Calculated properties

When Ba2InBi (#38) is calculated with GGA-PBE, the unit-cell volume (8 atoms) is 336.9 Å³. We ran PBE+U on Li6FeO4 (P1) and found that its unit-cell volume (Z = 2) is 214.1 Å³ and its volume per atom is 9.730 Å³. When ZnAlSbTe (#160) is calculated with r²SCAN, the cell volume V (hexagonal axes, Z = 3) is 348.6 Å³. We ran SevenNet-0 (machine-learned potential) on Nb2W3Co4 (P-3m1) and found that its cell volume V is 127.8 Å³ and its number of atoms in the cell is 9. We ran r²SCAN on Fe2Co3Ga (#164) and found that its unit cell volume (Z = 2) is 137.0 Å³. We ran r2SCANh on Ra2SrTeF4 (#123) and found that its cell volume is 192.1 Å³, its number of atoms in the cell is 8 and its volume per atom is 24.01 Å³. We ran r²SCAN on MoNi14Rh (#38) and found that its cell volume V is 355.8 Å³ and its number of atoms in the cell is 32. We ran r2SCAN+D3(BJ) on N3Cl (chlorine azide) (#36) and found that its conventional cell volume (Z = 4) is 265.2 Å³. When InGaS3 (#36) is calculated with HSE06+D3, the cell volume V (20 atoms) is 430.0 Å³. When Ba2GeAs2 (#14) is calculated with r2SCAN+rVV10, the cell volume V is 624.4 Å³, the number of atoms in the cell is 20 and the volume per atom is 31.22 Å³. We ran r2SCAN+SOC on IrRh7 (#225) and found that its volume of the unit cell (32 atoms) is 441.3 Å³. We ran HSE06 on NbRuZn (#194) and found that its cell volume V (Z = 2) is 89.15 Å³. We ran GGA-PBEsol on Li2MgSiO4 (Pc) and found that its cell volume V (Z = 2) is 164.8 Å³. We ran HSEsol on TlAgF4 (#166) and found that its cell volume V (hexagonal axes) is 253.4 Å³ and its number of formula units Z is 3. When FeSeS (#31) is calculated with r²SCAN, the unit-cell volume is 89.70 Å³, the number of atoms in the cell is 6 and the volume per atom is 14.95 Å³. We ran r²SCAN on Mg3Hf2Pd3 (#99) and found that its unit cell volume (Z = 1) is 142.2 Å³.